Simulation summary

crystal  space group  system  functional  PM-state E_gap (DMFT) [eV]  DMFT quasiparticle mass enhancement m*/m_b  Sommerfeld coefficient γ per formula unit from DMFT [mJ/(mol K²)]  maximum single-axis long-lived local moment of the paramagnetic phase from DMFT [μ_B]  maximum root-mean-square z component of the instantaneous local moment in DMFT [μ_B]  measured
chromium germanium carbide  P63/mmc  double counting: fixed, bands: pbesol, kelvin: 600  PBEsol+DMFT at 600 K with a fixed double counting, paramagnetic  0.0  1.72  17.2  0.78  2.14  Cr2GeC (Cr2AlC type, P63/mmc): band gap = 0 eV (a metal, no gap), Sommerfeld coefficient = 25 mJ/(mol K²) (specific heat)